First-principles data

When SrCaIrSi in R3m is calculated with r2SCAN+rVV10, the EFG Vzz (Sr) is -3.97 ×10²¹ V/m², the η of the EFG at Sr is 0.00, the Sr quadrupolar coupling constant CQ (absolute value) is 29.3 MHz, the frequency of the uppermost Sr NQR line is 4.88 MHz, the EFG Vzz (Ca) is -0.20 ×10²¹ V/m² and the η of the EFG at Ca is 0.00.
When BaCuScS3 in Cmcm is calculated with r²SCAN, the EFG Vzz (Ba) is 4.53 ×10²¹ V/m², the η of the EFG at Ba is 0.75, the Ba quadrupolar coupling constant CQ (absolute value) is 25.9 MHz, the frequency of the uppermost Ba NQR line is 14.1 MHz, the EFG Vzz (Cu) is -0.83 ×10²¹ V/m² and the η of the EFG at Cu is 0.36.